MgMoO4 (P-1, No. 2)
functional: DFT (r2SCAN)
mean linear thermal expansion at 300 K in the full quasi-harmonic approximation by r2SCAN: 11.2 10⁻⁶/K
share of the positive part of the expansion at 300 K that modes with a negative Grüneisen parameter cancel, by r2SCAN: 2 %